DFT results

r2SCAN run on Sr6Ag5In (space group Immm) finished: reflectance (450 nm) = 48 %, reflectance (550 nm) = 39 %, reflectance (633 nm) = 41 %, reflectance (650 nm) = 44 %
r2SCAN run on magnesium iridium germanide (MgIrGe) (space group #189) finished: reflectance (450 nm) = 47 %, reflectance (550 nm) = 59 %, reflectance (633 nm) = 55 %, reflectance (650 nm) = 54 %
r2SCAN run on YPt2Ag intermetallic (space group #123) finished: reflectance (450 nm) = 59 %, reflectance (550 nm) = 57 %, reflectance (633 nm) = 60 %, reflectance (650 nm) = 61 %
r2SCAN run on TaPd8Al2 intermetallic (space group #71) finished: reflectance (450 nm) = 58 %, reflectance (550 nm) = 57 %, reflectance (633 nm) = 57 %, reflectance (650 nm) = 57 %
r2SCAN run on Ni3As2Se2 (space group #12) finished: reflectance (450 nm) = 52 %, reflectance (550 nm) = 60 %, reflectance (633 nm) = 62 %, reflectance (650 nm) = 63 %
r2SCAN run on niobium aluminum phosphide (Nb5AlP2) (space group #140) finished: reflectance (450 nm) = 49 %, reflectance (550 nm) = 54 %, reflectance (633 nm) = 57 %, reflectance (650 nm) = 57 %
r2SCAN run on yttrium scandium zirconium phosphide (YScZr2P4) (space group #10) finished: reflectance (450 nm) = 41 %, reflectance (550 nm) = 35 %, reflectance (633 nm) = 32 %, reflectance (650 nm) = 31 %
r2SCAN run on LaNbMnGe2 (space group I-4m2) finished: reflectance (450 nm) = 45 %, reflectance (550 nm) = 50 %, reflectance (633 nm) = 47 %, reflectance (650 nm) = 46 %